Calculated properties

TaTi3Si4 (space group Pmmm, No. 47) by r2SCAN+rVV10 → unit cell volume 117.6 Å³, number of atoms in the cell 8, volume per atom 14.69 Å³
Ga4AlIn3As8 (space group Pm, No. 6) by PET-OMAD-S (machine-learned potential) → unit cell volume 395.5 Å³, number of atoms in the cell 16
L-SbOF by r2SCAN meta-GGA → unit cell volume 202.8 Å³, number of formula units Z 4
YTe (space group P6_3/mmc, No. 194) by PET-MAD-S 1.6 (machine-learned potential) → unit cell volume 119.1 Å³, number of atoms in the cell 4, volume per atom 29.76 Å³
MgSn(BO3)2 (space group R-3) by HSE06 hybrid DFT → unit cell volume (hexagonal axes) 287.7 Å³, number of formula units Z 3
Pa15SnN16 (space group Im-3m) by DFT (PBEsol) → unit cell volume (Z = 2) 949.8 Å³
Ru3MnV2 (space group P4/mmm, No. 123) by MACE-MPA-0 (machine-learned potential) (remark: not the ground state) → unit cell volume (6 atoms) 82.87 Å³
NbWSi2 (space group Pmc2_1, No. 26) by DFT (PBE) → unit cell volume 119.8 Å³, number of atoms in the cell 8